Calculated properties

Ag4ScZn5 [No. 123]
functional: r²SCAN
energy above the convex hull: 64 meV/atom
cohesive energy: 2.39 eV per atom
DOS at EF: 0.36 per eV per atom
γ_bare: 8.5 mJ/(mol K²)
ρ: 8.30 g/cc